SrAu3Al3 (Pmmn) was studied in r2SCAN, where its formation enthalpy equals -0.6 eV/atom.
Within r2SCAN+rVV10, P6/mmm NbAu2(10-10) on Fm-3m CaO(100), fit 2 (remark: this method failed a lab check: work of separation) is found to have a separation work of 1.31 J/m².
Zr2AgIn5 (Pbam) was studied in r2SCAN, where its maximum ρλ over the transport axes equals 20.8 ×10⁻¹⁶ Ω m².
Zn4Si8O17(BO3)2 (C2) was studied in r2SCAN, where its formation enthalpy equals -2.6 eV/atom.
Within r2SCAN, for the best-conducting or the mean polarisation, Rb6K6WO6 (R-3) is found to have a lowest plasmon excitation energy (polarization-averaged or polarized along the best-conducting direction) of 2.05 eV.
CaCdSbI (R-3m) was studied in r2SCAN+rVV10, where its energy spacing of the two uppermost valence bands equals 0.00 eV.
Within r2SCAN, Ti3In5 (P21/m) is found to have a formation enthalpy of -0.1 eV/atom.
Zn2AlTe4 (P-42m) was studied in r2SCAN+rVV10, where its shear modulus G equals 7.1 GPa, its modulus of elasticity equals 20.1 GPa, its lateral contraction ratio ν equals 0.41, its density ρ equals 5.34 g/cm³, its bulk modulus under hydrostatic loading equals 37.7 GPa and its Ranganathan–Ostoja-Starzewski anisotropy index equals 4.6.
Within PBEsol, K2PtSb2 (Cmcm) is found to have a lowest Γ-point phonon frequency excluding acoustic modes (imaginary reported as negative) of 25.06 cm-1.
Within r2SCAN, EuSiTeO6 (P312) is found to have a Eu 5d PDOS at E_F (states/eV/Eu atom) of 0.003, a Eu 4f PDOS at E_F (states/eV/Eu atom) of 3.34, a Si 3p PDOS at E_F (states/eV/Si atom) of 0.001, a Te 5s PDOS at E_F (states/eV/Te atom) of 0.044, a Te 5p PDOS at E_F (states/eV/Te atom) of 0.002 and an O 2p PDOS at E_F (states/eV/O atom) of 0.016.
Within r2SCAN, KYHP3O10 (P-1) is found to have an energy above the convex hull of 0.0 meV atom⁻¹, a cohesive energy per atom of 5.49 eV/atom and a density ρ of 3.08 g/cm³.
Within optB88-vdW, LuTlS2 (R-3m) is found to have an average volume per atom of 25 Å³ per atom.